DFT results

At the r2SCAN+rVV10 shifted to the HSE06 gap level, Rb4Ce3BiS8 in R-3m, rhombohedral shows a n(0) of 2.07, an electronic part of the relative permittivity (ε$_{el}$) of 4.30, a real part of the complex refractive index at 589 nm of 2.13, a double refraction at long wavelengths of 0.110, a birefringence at 589 nm of 0.126 and an Abbe's number of 25. According to r2SCAN shifted to the HSE06 gap, Na$_{5}$PS$_{4}$Cl$_{2}$ in #38 has a n(0) of 1.80, an electronic part of the relative permittivity (ε$_{el}$) of 3.23, a real part of the complex refractive index at 589 nm of 1.84, a double refraction at long wavelengths of 0.023, a birefringence at 589 nm of 0.027 and an Abbe's number of 26. At the r2SCAN+U shifted to the HSE06 gap level, Co$_{2}$Ba$_{2}$ClF$_{7}$ in #11 shows a n(0) of 1.61, an electronic part of the relative permittivity (ε$_{el}$) of 2.58, a real part of the complex refractive index at 589 nm of 1.62, a double refraction at long wavelengths of 0.040, a birefringence at 589 nm of 0.043 and an Abbe's number of 65. According to r2SCAN+rVV10 shifted to the HSE06 gap, SbPS in #1 has a n(0) of 3.14, an electronic part of the relative permittivity (ε$_{el}$) of 9.85, a real part of the complex refractive index at 589 nm of 4.01, a double refraction at long wavelengths of 0.167, a birefringence at 589 nm of 0.943 and a direct optical absorption onset E$_{onset}$ at 1 μm⁻¹ of 1.89 eV. According to r2SCAN shifted to the HSE06 gap, Bi3AlO6 in Cmc21, orthorhombic has a n(0) of 2.31, an electronic part of the relative permittivity (ε$_{el}$) of 5.33, a real part of the complex refractive index at 589 nm of 2.41, a double refraction at long wavelengths of 0.027, a birefringence at 589 nm of 0.031 and an Abbe's number of 18. According to r2SCAN shifted to the HSE06 gap with spin–orbit coupling, Sr4BiAsI2 in P2/m has a n(0) of 2.47, an electronic part of the relative permittivity (ε$_{el}$) of 6.13, a real part of the complex refractive index at 589 nm of 2.80, a double refraction at long wavelengths of 0.043, a birefringence at 589 nm of 0.199 and a direct optical absorption onset E$_{onset}$ at 1 μm⁻¹ of 1.51 eV. At the r2SCAN+rVV10 shifted to the HSE06 gap level, In$_{2}$LiNaI$_{4}$ in #10 shows a n(0) of 2.28, an electronic part of the relative permittivity (ε$_{el}$) of 5.22, a real part of the complex refractive index at 589 nm of 2.45, a double refraction at long wavelengths of 0.122, a birefringence at 589 nm of 0.157 and a direct optical absorption onset E$_{onset}$ at 1 μm⁻¹ of 3.02 eV. According to r2SCAN+U shifted to the HSE06 gap, Sr2BiFeO6 in I4/m has a n(0) of 2.29, an electronic part of the relative permittivity (ε$_{el}$) of 5.22, a real part of the complex refractive index at 589 nm of 2.50, a double refraction at long wavelengths of 0.063, a birefringence at 589 nm of 0.104 and a direct optical absorption onset E$_{onset}$ at 1 μm⁻¹ of 2.56 eV. According to r2SCAN+rVV10 shifted to the HSE06 gap, CsTl2NbBr8 in P2/m has a n(0) of 2.45, an electronic part of the relative permittivity (ε$_{el}$) of 6.00, a real part of the complex refractive index at 589 nm of 2.10, a double refraction at long wavelengths of 0.416, a birefringence at 589 nm of 0.702 and a direct optical absorption onset E$_{onset}$ at 1 μm⁻¹ of 1.19 eV. According to r2SCAN shifted to the HSE06 gap, BaSiF6 in Fm-3m has a n(0) of 1.32, an electronic part of the relative permittivity (ε$_{el}$) of 1.75, a real part of the complex refractive index at 589 nm of 1.33, an Abbe's number of 120, a direct optical absorption onset E$_{onset}$ at 1 μm⁻¹ of 9.93 eV and a calculated energy difference ΔE (absorption onset minus band gap) of 0.88 eV. According to r2SCAN+rVV10 shifted to the HSE06 gap, Dy$_{2}$BaSe$_{4}$ in #62 has a n(0) of 2.49, an electronic part of the relative permittivity (ε$_{el}$) of 6.21, a real part of the complex refractive index at 589 nm of 2.67, a double refraction at long wavelengths of 0.058, a birefringence at 589 nm of 0.081 and a direct optical absorption onset E$_{onset}$ at 1 μm⁻¹ of 2.88 eV. According to r2SCAN+rVV10 shifted to the HSE06 gap, Bi$_{2}$Sr$_{4}$O in #107 has a n(0) of 2.84, an electronic part of the relative permittivity (ε$_{el}$) of 8.08, a real part of the complex refractive index at 589 nm of 3.49, a double refraction at long wavelengths of 0.091, a birefringence at 589 nm of 0.089 and a direct optical absorption onset E$_{onset}$ at 1 μm⁻¹ of 1.61 eV.